Computed values

| Compound | Space group | Case | Method | Remark | Result |
|---|---|---|---|---|---|
| Zn4SiS6 | Cc | - | r2SCAN meta-GGA | - | strongest infrared line 578 cm-1; strongest infrared line's intensity 457 km/mol; total infrared intensity 3770 km/mol; highest polar longitudinal frequency 604 cm-1 |
| AgCrO2 | P2/c | at 300 K | r2SCAN+U | - | frequency below which heat is carried (50%) 120 cm-1; frequency below which heat is carried (90%) 285 cm-1 |
| Ti-Zr-Ni glass (27 at.% Zr and 26 at.% Ni, balance Ti) | - | - | r2SCAN meta-GGA | a learned potential made the glass; this method failed its lab check | total thermal conductivity at 300 K 4.83 W/(m K); electronic thermal conductivity at 300 K 4.16 W/(m K); vibrational thermal conductivity at 300 K 0.67 W/(m K) |
| Na2Cu2USe4 | C2/m | - | r2SCAN meta-GGA | - | electron density of states mass 8.3 m_e; effective density of conduction states at 300 K 6e+20 per cm³; distance to the next conduction band of its spin 0.16 eV; hole mass 1.4 m_e; hole density of states mass 5.1 m_e; effective density of valence states at 300 K 2.9e+20 per cm³ |
| Ca$_2$Ir$_4$Ge$_3$Sb | P-4m2, No. 115 | - | r2SCAN meta-GGA | - | plasma frequency 3.67 eV; rms Fermi velocity 4.54 ×10⁵ m/s; resistivity times mean free path 17.9 ×10⁻¹⁶ Ω m²; lowest plasma frequency 2.60 eV; highest plasma frequency 4.10 eV; resistivity times mean free path along best axis 14.8 ×10⁻¹⁶ Ω m² |
| TaPd$_2$–β-Ga$_2$O$_3$(010) interface | - | - | r2SCAN with HSE06 band edges | this method failed its lab check | electron barrier 0.35 eV; hole barrier 3.83 eV |
| FeZrSbO$_6$ | P2$_1$/c, No. 14 | - | r2SCAN meta-GGA | - | bulk modulus 130 GPa |
| C$_2$H$_6$TeI$_2$ | C2/c, No. 15 | - | r2SCAN+rVV10 | - | elastic constant (C44) 4.6 GPa; elastic constant (C55) 9.0 GPa; elastic constant (C66) 5.9 GPa; elastic constant (C15) 2.1 GPa; elastic constant (C25) -2.9 GPa; elastic constant (C35) 5.1 GPa |